We ran LAK on Zr3NbN4 (Pm-3m) (remark: doubtful: it includes the strain energy of another functional's geometry) and found that its formation energy is -1.6 eV per atom.

We ran r2SCAN on SrAlGe (P-6m2, no. 187) and found that its width of the hyperbolic range of photon energy is 0.10 eV, its chroma C* is 8, its lightness L* is 69, its redness a* is -8, its yellowness b* is -1 and its least plasma energy over polarisations is 3.39 eV.

When Li2PbSn2 (I4mm, no. 107) is calculated with r2SCAN, the density is 6.69 g/cm³, the cohesive energy is 2.69 eV/atom and the states at Fermi level is 0.38 per eV per atom.

When KTlTe2 (I4/mcm) is calculated with derived from perturbation theory for the dielectric response (r²SCAN), the largest principal refractive index is 3.68 and the mean Born charge of Tl is 3.37 e.